- NbTa2Mo6 (P-31m): HSE06 unit cell volume (9 atoms) 145.0 Å³, volume per atom 16.11 Å³
- PaGaSe₄ (C2/m, No. 12): r²SCAN unit cell volume (Z = 4) 734.9 Å³, volume per atom 30.62 Å³
- Ta₃Se (Pm3̄n, No. 223): WC unit cell volume 137.4 Å³, number of formula units Z 2
- C40 Sn₂Hf: PET-OMAD-S (machine-learned potential) unit cell volume 196.1 Å³, number of atoms in the cell 9